r²SCAN gives La2O3–Nb2O5 glass (56 mol% La2O3, 44 mol% Nb2O5) (remark: a learned potential made the glass) a static dielectric constant ε_0 of 21.955.
r²SCAN predicts that SiO2–MgO glass (56 mol% SiO2, 44 mol% MgO) (remark: a learned potential made the glass) has a static dielectric constant ε_0 of 6.704.
r²SCAN gives amorphous Sn75In16Zn9 oxide (remark: a learned potential made the glass) a static dielectric constant ε_0 of 14.5.
r²SCAN predicts that amorphous Zn76In24 oxide (remark: a learned potential made the glass) has a static dielectric constant ε_0 of 13.604.
r²SCAN predicts that La0.57Hf0.22Zr0.16Si0.05O1.33N0.25 glass (remark: a learned potential made the glass) has a static dielectric constant ε_0 of 23.545.
r²SCAN predicts that Al2O3–SiO2 glass (60 mol% Al2O3, 40 mol% SiO2) (remark: a learned potential made the glass) has a static dielectric constant ε_0 of 7.873.
r²SCAN predicts that Ga40O60 glass (remark: a learned potential made the glass) has a static relative permittivity of 11.30 and a high-frequency dielectric constant of 3.55.
r²SCAN predicts that amorphous Sn48Zn37Ge15 oxide (remark: a learned potential made the glass) has a static dielectric constant ε_0 of 14.667.
r²SCAN gives HfO2–Al2O3–La2O3–SiO2 glass (60.3 mol% HfO2, 19.9 mol% Al2O3, 8.3 mol% La2O3, 11.5 mol% SiO2) (remark: a learned potential made the glass) a static dielectric constant ε_0 of 14.785.
r²SCAN predicts that amorphous Si86Y14 oxynitride with 56% N (remark: a learned potential made the glass) has a static dielectric constant ε_0 of 8.951.
r²SCAN predicts that Y2O3–HfO2–SiO2 glass (20.5 mol% Y2O3, 39.8 mol% HfO2, 39.8 mol% SiO2) (remark: a learned potential made the glass) has a static dielectric constant ε_0 of 12.513.
r²SCAN predicts that amorphous Si62Ba38 oxide (remark: a learned potential made the glass) has a static dielectric constant ε_0 of 8.678.
r²SCAN predicts that HfO2–SiO2–La2O3 glass (68.9 mol% HfO2, 21.9 mol% SiO2, 9.3 mol% La2O3) (remark: a learned potential made the glass) has a static dielectric constant ε_0 of 16.833.
r²SCAN predicts that amorphous Hf63Si30Zr7 oxide (remark: a learned potential made the glass) has a static dielectric constant ε_0 of 13.202.
r²SCAN gives TiO2-ZrO2 glass (molar ratio 84:16) (remark: a learned potential made the glass) a static dielectric constant ε_0 of 31.120.
r²SCAN gives Ga2O3/In2O3-doped SnO2 glass (12.3 mol% Ga2O3 and 4.7 mol% In2O3) (remark: a learned potential made the glass) a static dielectric constant ε_0 of 13.784.
r²SCAN predicts that SnO2–SiO2–Ga2O3 glass (73.3 mol% SnO2, 22 mol% SiO2, 4.7 mol% Ga2O3) (remark: a learned potential made the glass) has a static dielectric constant ε_0 of 11.5.
r²SCAN gives SiO2–Li2O glass (82.4 mol% SiO2, 17.6 mol% Li2O) (remark: a learned potential made the glass) a static dielectric constant ε_0 of 5.33.
r²SCAN predicts that La2O3–HfO2–Ta2O5 glass (37 mol% La2O3, 51.9 mol% HfO2, 11.1 mol% Ta2O5) (remark: a learned potential made the glass) has a static dielectric constant ε_0 of 23.0.
r²SCAN gives HfO2–Al2O3–ZrO2 glass (69.5 mol% HfO2, 22 mol% Al2O3, 8.5 mol% ZrO2) (remark: a learned potential made the glass) a static dielectric constant ε_0 of 16.775.
r²SCAN gives HfO2–SiO2–Ta2O5 glass (60.4 mol% HfO2, 35.4 mol% SiO2, 4.2 mol% Ta2O5) (remark: a learned potential made the glass) a static dielectric constant ε_0 of 11.806.